Simulation summary

monoclinic chromium titanium sulfide (CrTiS4) [C2/m] by r2SCAN+rVV10 => calculated layer band gap 0.00 eV
ZrAs2Te [Pm] by r2SCAN+rVV10 => calculated layer band gap 0.30 eV, calculated layer least direct gap 0.60 eV, calculated layer band gap with spin-orbit coupling 0.26 eV